Calculated properties

Within r²SCAN0, AlBO$_3$ (aluminum orthoborate) [C2/c] is found to have a computed band gap of 9.93 eV.
Within HSE06 hybrid DFT, UOBr$_4$ [I4/m] is found to have a computed band gap of 2.22 eV.